{"formula": "ordered In0.25Al0.75P", "sg": "#215", "case": "mobile electrons", "xc": "HSE06+SOC", "peak τ-scaled power factor σS²/τ at 300 K [×10¹⁰ W/(m K² s)]": 9.8, "peak τ-scaled power factor σS²/τ at 600 K [×10¹⁰ W/(m K² s)]": 29, "peak τ-scaled power factor σS²/τ at 900 K [×10¹⁰ W/(m K² s)]": 60}